Simulation summary

MnFe4NSe4 (P2/c), (010) surface, slab: large / r2SCAN / r2SCAN E_ad(COOH): 0.24 eV / r2SCAN E_ad(HCOO): -0.54 eV / r²SCAN relative adsorption energy ΔΔE_ads(COOH − HCOO): 0.79 eV